When C15H14ClN in Cc, no. 9 is calculated with r2SCAN+rVV10, the formation energy is -0.04 eV per atom.

We ran r²SCAN on MnCoAl2 in P42/mmc and found that its calculated band gap is 0.00 eV.